First-principles data

| compound | symmetry | method | result |
|---|---|---|---|
| Bi₂Y₄AsSe | P2/m, no. 10 | r2SCAN+rVV10 | orbital-resolved DOS at E_F for Y 4d (eV⁻¹ per Y atom) 0.41; orbital-resolved DOS at E_F for Bi 6s (eV⁻¹ per Bi atom) 0.002; orbital-resolved DOS at E_F for Bi 6p (eV⁻¹ per Bi atom) 0.095; orbital-resolved DOS at E_F for As 4s (eV⁻¹ per As atom) 0.003; orbital-resolved DOS at E_F for As 4p (eV⁻¹ per As atom) 0.057; orbital-resolved DOS at E_F for Se 4p (eV⁻¹ per Se atom) 0.045 |
| Pt₅NiSc₆ | Cmmm, no. 65 | r²SCAN | orbital-resolved DOS at E_F for Sc 3d (eV⁻¹ per Sc atom) 0.50; orbital-resolved DOS at E_F for Ni 3d (eV⁻¹ per Ni atom) 0.63; orbital-resolved DOS at E_F for Pt 5d (eV⁻¹ per Pt atom) 0.23 |
| ScRhSn2 | Cmcm | r²SCAN | orbital-resolved DOS at E_F for Sc 3d (eV⁻¹ per Sc atom) 0.74; orbital-resolved DOS at E_F for Rh 4d (eV⁻¹ per Rh atom) 0.44; orbital-resolved DOS at E_F for Sn 5s (eV⁻¹ per Sn atom) 0.069; orbital-resolved DOS at E_F for Sn 5p (eV⁻¹ per Sn atom) 0.21 |
| InCu₃Y₄ | R3̄m, no. 166 | r²SCAN | orbital-resolved DOS at E_F for Y 4d (eV⁻¹ per Y atom) 0.83; orbital-resolved DOS at E_F for Cu 3d (eV⁻¹ per Cu atom) 0.11; orbital-resolved DOS at E_F for In 5s (eV⁻¹ per In atom) 0.021; orbital-resolved DOS at E_F for In 5p (eV⁻¹ per In atom) 0.52 |
| V8Mn | I4/mmm | r²SCAN | orbital-resolved DOS at E_F for V 3d (eV⁻¹ per V atom) 1.22; orbital-resolved DOS at E_F for Mn 3d (eV⁻¹ per Mn atom) 0.72 |
| In₅Rh₆Ca | Cmmm, no. 65 | r²SCAN | orbital-resolved DOS at E_F for Ca 3d (eV⁻¹ per Ca atom) 0.10; orbital-resolved DOS at E_F for Rh 4d (eV⁻¹ per Rh atom) 0.26; orbital-resolved DOS at E_F for In 5s (eV⁻¹ per In atom) 0.012; orbital-resolved DOS at E_F for In 5p (eV⁻¹ per In atom) 0.14 |
| Al₇Ga₄La₃ | C2/m, no. 12 | r²SCAN | orbital-resolved DOS at E_F for La 5d (eV⁻¹ per La atom) 0.32; orbital-resolved DOS at E_F for La 4f (eV⁻¹ per La atom) 0.096; orbital-resolved DOS at E_F for Ga 4s (eV⁻¹ per Ga atom) 0.046; orbital-resolved DOS at E_F for Ga 4p (eV⁻¹ per Ga atom) 0.15; orbital-resolved DOS at E_F for Al 3p (eV⁻¹ per Al atom) 0.14 |
| Ga₃PtPdBa | Cmcm, no. 63 | r²SCAN | orbital-resolved DOS at E_F for Ba 5d (eV⁻¹ per Ba atom) 0.62; orbital-resolved DOS at E_F for Pd 4d (eV⁻¹ per Pd atom) 0.19; orbital-resolved DOS at E_F for Pt 5d (eV⁻¹ per Pt atom) 0.22; orbital-resolved DOS at E_F for Ga 4s (eV⁻¹ per Ga atom) 0.044; orbital-resolved DOS at E_F for Ga 4p (eV⁻¹ per Ga atom) 0.42 |